Simulation summary

SevenNet-l3i5 (machine-learned potential) predicts that GaLi2Rh (space group F-43m) has a conventional cell volume (Z = 4) of 216.9 Å³.
r2SCAN+rVV10 gives palmierite-type O8P2Sr3 a unit cell volume (hexagonal axes, 39 atoms) of 491.8 Å³.